Computed values

Cs$_{2}$Zn$_{3}$SnSb$_{4}$ in P-6m2 | DFT (r2SCAN) | cell volume V: 819.8 Å³ | number of formula units Z: 2